{"formula": "Sc2FePt", "sg": "P4/mmm", "xc": "r2SCAN", "hyperbolic window width [eV]": 0.00, "mean imaginary part of the interband dielectric function from 800 to 2500 nm": 21}
{"formula": "RbCr3F9", "sg": "P6/mmm", "xc": "r2SCAN+U", "hyperbolic window width [eV]": 1.91, "mean imaginary part of the interband dielectric function from 800 to 2500 nm": 1.1}
{"formula": "MnNi4", "sg": "I4/m", "xc": "r2SCAN", "hyperbolic window width [eV]": 0.00, "mean imaginary part of the interband dielectric function from 800 to 2500 nm": 40}
{"formula": "Ca2Ir3CuSi4", "sg": "P-4m2", "xc": "r2SCAN", "hyperbolic window width [eV]": 0.00, "mean imaginary part of the interband dielectric function from 800 to 2500 nm": 48}
{"formula": "DyPdPb", "sg": "P-62m", "xc": "r2SCAN", "hyperbolic window width [eV]": 0.14, "mean imaginary part of the interband dielectric function from 800 to 2500 nm": 31}
{"formula": "CaPt2In2", "sg": "P2_1/m", "xc": "r2SCAN", "hyperbolic window width [eV]": 0.00, "mean imaginary part of the interband dielectric function from 800 to 2500 nm": 36}
{"formula": "Ti4AuSbN2", "sg": "P-6m2", "xc": "r2SCAN", "hyperbolic window width [eV]": 0.00, "mean imaginary part of the interband dielectric function from 800 to 2500 nm": 46}
{"formula": "CaNi2Ge", "sg": "P6_3/mmc", "xc": "r2SCAN", "hyperbolic window width [eV]": 0.68, "mean imaginary part of the interband dielectric function from 800 to 2500 nm": 9.4}